Calculations on Na on Ca's site in CaSeO4 in I41/a with HSE06 hybrid DFT yield an E(-1/+1) - E_VBM of 1.02 eV and an E_CBM - E(-1/+1) of 4.76 eV. With r²SCAN0+SOC, we obtain for Rb2PoI6 in I4/m, no. 87 a V/N of 45.8 A^3/atom. Calculations on Ti2CaO5 in Pnma, no. 62 with HSE06 hybrid DFT yield an E_compound − E_competing phases of 10 meV/atom. Calculations on PdNdSb2 in P4/nmm, no. 129 with r2SCAN meta-GGA yield a reflectance dip wavelength of 530 nm and a reflectivity at the bottom of the spectral dip of 41 %. With r²SCAN+rVV10, we obtain for C17H16Br2N2 in P21, no. 4 a formation energy of -0.01 eV/atom. With r2SCAN meta-GGA, we obtain for ErPtF7 in P21/c an electron effective mass m* of 4.70 mₑ. Calculations on HfZr2Cu3Al3 in Amm2 with r2SCAN meta-GGA yield a Hf 5d PDOS at EF (states/eV/Hf atom) of 0.58, a Zr 4d PDOS at EF (states/eV/Zr atom) of 0.59, a Cu 3d PDOS at EF (states/eV/Cu atom) of 0.098 and an Al 3p PDOS at EF (states/eV/Al atom) of 0.17. Calculations on BiCo2Hf in Pmma, no. 51 with r²SCAN+rVV10 (remark: the magnetic order is undecided) yield a maximum local moment m_max of 1.75 μB, a saturation magnetisation μ_0M_s of 0.36 T, an absolute value of the spin polarization at EF of 36 % and a magnetic energy difference ΔE = E_other − EFM (lowest-energy other order) of 0.0 meV per magnetic atom.